DFT results

tetragonal Y$_5$Ni$_8$Rh$_4$ in I$\bar{4}$m2 by PBEsol → magnetic moment per formula unit 0.00 μB
orthorhombic Hf$_2$VTa$_6$C$_6$ in Immm by PBEsol (remark: another spin order may be lower) → total spin moment per formula unit 0.52 μB
tetragonal Pa$_3$U in I4/mmm by PBE → total magnetic moment 0.00 μB per formula unit
hexagonal GdZnGa in P6$_3$/mmc by r²SCAN → magnetic moment 7.42 μB per formula unit
trigonal TiMn$_2$S$_6$ in P$\bar{3}$m1 by mBEEF → magnetic moment 5.98 μB per formula unit
monoclinic Cd(NH$_3$)$_2$F$_2$ in C2 by r²SCAN+D4 → magnetic moment per formula unit 0.00 μB
orthorhombic NdZrCrB$_6$ in Pbam by r²SCAN (remark: 4f moments left out) → net moment 0.00 μB/formula unit
LiPt2ScO6 in Cmmm by r²SCAN → total spin moment 0.00 μB/formula unit
monoclinic Ba$_5$SrLa$_2$Fe$_4$O$_{15}$ in Cc by r²SCAN+U → net moment 10.00 μB per formula unit
monoclinic Mn$_3$CoAs$_4$ in P2/m by r²SCAN → net magnetic moment 11.82 μB/formula unit
rhombohedral Ag$_2$TaSbO$_6$ in R3 by r²SCAN+rVV10 → magnetic moment per formula unit 0.00 μB
perovskite dysprosium indate by HSE06 (remark: 4f moments left out) → net magnetic moment 0.00 μB per formula unit